DFT results

CaPtGeSi2 (I4mm) / r2SCAN / interband ε2 (3 eV): 17 / interband ε2 (5 eV): 7.7
LaHfGa (P4/nmm) / r2SCAN / nearest neighbours (Hf–Ga): 2.85 Å / nearest neighbours (La–Ga): 3.28 Å